Simulation summary

Q: What does r2SCAN+rVV10 give for AgClF [Pmmn, no. 59]?
A: The total spin moment is 0.00 μB/formula unit.

Q: What does r2SCAN+rVV10 give for Rb3MoI3Br3 [R3c]?
A: The total spin moment is 0.00 μB/formula unit.

Q: What does r²SCAN give for CaNi3 [R-3m, no. 166]?
A: The total spin moment is 1.05 μB/formula unit.

Task: estimate the r2SCAN+rVV10 result for CsDyCdSe3 [Cmcm] (remark: 4f moments left out).
Answer: total spin moment 0.00 μB/formula unit

Q: What does PBEsol+SOC give for NdBiSbO4I [I4/mmm, no. 139] (remark: another spin order may be lower)?
A: The total spin moment is 2.91 μB/formula unit.

Task: estimate the AM05 result for CoPt2Ni [Pmmm, no. 47].
Answer: total spin moment 3.35 μB/formula unit

Q: What does r2SCAN+rVV10 give for ThRh2Ge2 [I4/mmm]?
A: The total spin moment is 0.00 μB/formula unit.

Task: estimate the PBEsol+SOC result for nickel tantalate [Cmmm, no. 65] (remark: not the ground state).
Answer: total spin moment 2.00 μB/formula unit

Task: estimate the RPBE result for FeSi-type manganese monosilicide.
Answer: total spin moment 1.00 μB/formula unit

Q: What does r2SCAN+rVV10 give for CoRuP [P4/nmm, no. 129]?
A: The total spin moment is 1.84 μB/formula unit.

Task: estimate the r²SCAN result for AgTe3 [Im-3m, no. 229].
Answer: total spin moment 0.00 μB/formula unit

Task: estimate the HSE06 result for MgBe2Te3 [Cmc21].
Answer: total spin moment 0.00 μB/formula unit

Task: estimate the r²SCAN result for Li2GeAs2 [Ibam, no. 72].
Answer: total spin moment 0.00 μB/formula unit

Task: estimate the HSEsol result for NaCu7In8Te16 [I-4].
Answer: total spin moment 0.00 μB/formula unit

Q: What does r2SCAN+rVV10 give for Mg4Hg11VS16 [Fmm2, no. 42] (remark: the magnetic order is undecided)?
A: The total spin moment is 0.00 μB/formula unit.

Q: What does r²SCAN give for gehlenite C2AS?
A: The total spin moment is 0.00 μB/formula unit.